{"formula": "Sr2Al2O5", "sg": "C2/m", "xc": "MS-PBEl", "theoretical VBM–CBM gap [eV]": 4.61}
{"formula": "CoPSe", "sg": "P21/c", "xc": "HSE06", "theoretical VBM–CBM gap [eV]": 0.94}
{"formula": "CaY2O4", "sg": "Pnma", "xc": "HSE06", "theoretical VBM–CBM gap [eV]": 5.31}
{"formula": "MgAgCd2", "sg": "Pmmn", "xc": "r2SCAN", "theoretical VBM–CBM gap [eV]": 0.00}